First-principles data

a learned potential, harmonic, at constant volume, on a structure that the potential relaxed and DFT didn't run on triclinic Ta2KCsS6 [P1, #1], element: K finished: harmonic heat capacity at 298 K by a learned potential = 228 J/(mol K)
a learned potential, harmonic, at constant volume, on a structure that the potential relaxed and DFT didn't run on orthorhombic BaSb2O4 [Pccn, #56] finished: harmonic heat capacity at 298 K by a learned potential = 144.9 J/(mol K)
a learned potential, harmonic, at constant volume, on a structure that the potential relaxed and DFT didn't run on cubic PbLi4O4 [P-43m, #215] finished: harmonic heat capacity at 298 K by a learned potential = 161.1 J/(mol K)
a learned potential, harmonic, at constant volume, on a structure that the potential relaxed and DFT didn't run on ZrTa4H5 [Cccm], element: H finished: harmonic heat capacity at 298 K by a learned potential = 128 J/(mol K)